Calculated properties

According to r2SCAN, Cl₂F₈Ra₅ (space group P3m1) has a volume of the unit cell (15 atoms) of 330.2 Å³ and a volume per atom of 22.01 Å³.

At the MACE-MPA-0 (machine-learned potential) level, Al₂Fe₄NbTa (space group R-3m) shows a cell volume V (hexagonal axes) of 311.5 Å³ and a number of atoms in the cell of 24.

According to r2SCAN, CaIn₆Y (space group P4/mmm) has a cell volume V of 200.1 Å³, a number of formula units Z of 1 and a volume per atom of 25.01 Å³.

At the HSE06 level, Ga₇O₄₈Sc₂₃Sn₂ (space group P1) shows a volume of the unit cell (80 atoms) of 926.4 Å³ and a volume per atom of 11.58 Å³.

According to r²SCANh, CuMg30GaTi8N32 (space group P1) has a unit cell volume of 845.3 Å³ and a number of formula units Z of 1.

According to r2SCAN, spinel Al₂CdS₄ (space group Fd-3m) has a volume of the conventional unit cell (56 atoms) of 1093 Å³.

At the PBEsol level, Ge₄O₃S₅ (space group P1) shows a cell volume V (Z = 1) of 245.1 Å³.

According to rVV10, Bi₂GeTe₄ (space group R-3m) has a unit cell volume (hexagonal axes, Z = 3) of 712.3 Å³ and a volume per atom of 33.92 Å³.

At the PET-OMat-S (machine-learned potential) level, Hf2VIn (space group P4/mmm) shows a volume of the conventional unit cell (4 atoms) of 80.05 Å³.

At the MACE-MPA-0+D3(BJ) (machine-learned potential) level, cubic perovskite AlO₃Y (space group Pm-3m) shows a unit cell volume of 50.04 Å³, a number of atoms in the cell of 5 and a volume per atom of 10.01 Å³.

At the PET-OMat-S+D3(BJ) (machine-learned potential) level, C₂N₂S₃ (space group Pnma) (remark: doubtful: it relaxed to a cell whose proportions differ from the given one's by over 8%) shows a cell volume of 524.6 Å³, a number of formula units Z of 4 and a volume per atom of 18.73 Å³.

According to r2SCAN, CoFe₃N (space group Pm-3m) has a unit cell volume (5 atoms) of 53.60 Å³.

At the r²SCAN+rVV10 level, AgInMn₂Te₄ (space group I-42m) shows a unit cell volume (Z = 2) of 512.3 Å³.

According to r2SCAN, FeNa₃O₂ (space group P4₂/mnm) has a cell volume V (12 atoms) of 192.4 Å³ and a volume per atom of 16.03 Å³.

At the r²SCAN+SOC level, RhScSn (space group Pnma) shows a unit cell volume of 232.6 Å³, a number of formula units Z of 4 and a volume per atom of 19.39 Å³.

At the PET-MAD-S 1.6 (machine-learned potential) level, Cu₃Sn (space group P6₃/mmc) shows a cell volume (8 atoms) of 112.5 Å³.